Calculated properties

Calculations on La₆CN₃F₂ in C2/m, no. 12 with DFT (r2SCAN) yield an enthalpy of formation of -1.85 eV atom⁻¹.
With PBEsol+D3(BJ), we obtain for a neutral silicon antisite on the tellurium site in Na₂SiTeO₆ in R3, no. 146 (40-atom supercell) a total spin magnetic moment of the cell of 2 μ_B and a maximum atom-resolved spin moment of 0.430 μ_B.
With hybrid DFT (HSE06), we obtain for a (101̄0)-oriented surface of NiAs-type nickel selenide (outermost layer Se, subsurface 2 Ni, from the bulk band edges) a surface ionization potential of 5.82 eV.
With a dielectric-dependent hybrid + SOC, we obtain for KNbO3/K0.5Ag0.5NbO3 on K0.5Ag0.5NbO3(001) a hole barrier from KNbO₃ into K₀.₅Ag₀.₅NbO₃ of -0.275 eV, a calculated band gap of KNbO₃ of 2.931 eV and a calculated band gap of K₀.₅Ag₀.₅NbO₃ of 2.731 eV.
Calculations on intermetallic Ta₃Cr₈Al in P3m1, no. 156 with DFT (r2SCAN) yield an imaginary part of the interband dielectric function at 0.5 eV of 72, an imaginary part of the interband dielectric function at 0.75 eV of 56, an imaginary part of the interband dielectric function at 1 eV of 54, an imaginary part of the interband dielectric function at 1.25 eV of 43, an imaginary part of the interband dielectric function at 1.5 eV of 37 and an imaginary part of the interband dielectric function at 2 eV of 35.
With DFT (r2SCAN), we obtain for intermetallic Ca₅AgSn₄ in P4/mmm, no. 123 a product of resistivity and electron mean free path along the least favourable axis of 77.3 ×10⁻¹⁶ Ω m².
Calculations on the magnesium iron fluoride MgFeF₅ in P2₁/c, no. 14 with hybrid DFT (HSE06) yield a calculated minimum direct band gap of 5.17 eV.
Calculations on cubic CdF₂(110) with a cubic TiN(100) overlayer, coincidence cell 2 with r2SCAN+rVV10 (remark: this method failed a lab check: work of separation) yield an interfacial work of separation of 1.58 J/m2.
Calculations on Nb2VN3 in Amm2 with WC (remark: doubtful: it includes the strain energy of another functional's geometry) yield an enthalpy of formation of -1.51 eV atom⁻¹.
With DFT (r2SCAN), we obtain for intermetallic RuPtGaAl in Pmmm, no. 47 an avg. Bader charge (Ru) of -1.14 e, an avg. Bader charge (Pt) of -1.70 e, an avg. Bader charge (Ga) of 0.70 e and an avg. Bader charge (Al) of 2.14 e.
With DFT (r2SCAN), we obtain for Cr2MnRu in P4mm a colour parameter L* of 80, an a* coordinate in CIELAB color space of -3, a b* value of -2 and a CIE 1976 a,b chroma of 3.
Calculations on Ra₂PuO₂(PO₄)₂ in C2/m, no. 12 with DFT (r2SCAN) yield a site-projected magnetic moment of Pu of 1.65 μ_B.
With r2SCAN+rVV10, we obtain for amorphous Ti-doped La₂O₃ (12 cation % Ti) (remark: a learned potential made the glass; this method failed its lab check; its conductivities tend to be low) a κ at 300 K in the Allen-Feldman model of 0.755 W m-1 K-1 and a thermal diffusivity (300 K) of 0.354 mm²/s.
With PET-OMat-S (machine-learned potential), we obtain for Ta₂Ti₂CN in Imm2, no. 44 an enthalpy of formation of -0.84 eV atom⁻¹.
With HSEsol+SOC, we obtain for ordered GaTa₀.₅Nb₀.₅O₄ in P2, no. 3 an average volume per atom of 10.3 Å³/atom.
Calculations on ordered Sn₁.₅Ge₃.₅Pb₃ in R3m, no. 160 with MACE-MPA-0 (machine-learned potential) yield an enthalpy of formation of 0.21 eV atom⁻¹.
With DFT (r2SCAN), we obtain for the (11-23) surface of ScZrFeAl3 in R3m a surface formation energy of 1.70 J/m2.
With DFT (r2SCAN), we obtain for intermetallic Nb₅Mo₄Fe in P4/mmm, no. 123 a density of states within about 0.2 eV of the Fermi energy of 0.698 states/eV per atom, a spin polarization around the Fermi energy of 9.21 % and a maximum atom-resolved spin moment of 2.165 μ_B.
Calculations on RuO3 in P6322 with DFT (r2SCAN) yield a real permittivity ε′ at 633 nm of -5.0 and an ε2 at 633 nm of 12.
Calculations on La8CoRhPd2 in P2/m with DFT (r2SCAN) yield a product of resistivity and electron mean free path along the least favourable axis of 34.6 ×10⁻¹⁶ Ω m².
Calculations on LaNi12 in I4/mmm with r2SCAN, Reuss's bound at 300 K yield a bulk modulus in the Reuss approximation at T = 300 K from the r2SCAN meta-GGA of 152.6 GPa.
Calculations on amorphous Ga-Zn-O (cation ratio Ga:Zn = 62:38) with r2SCAN+rVV10 (remark: a learned potential made the glass) yield an ion-clamped dielectric constant of 3.65 and a zero-frequency dielectric constant of 12.0.
Calculations on the calcium copper oxide CaCu₂O₄ in I4₁/a, no. 88 with hybrid DFT (HSE06) yield a total magnetic moment per atom of 0.00 Bohr magnetons per atom.
With DFT (r2SCAN), we obtain for intermetallic Sr₂Pt₃ in Immm, no. 71 an imaginary part of the interband dielectric function at 3 eV of 9.4 and an imaginary part of the interband dielectric function at 5 eV of 7.6.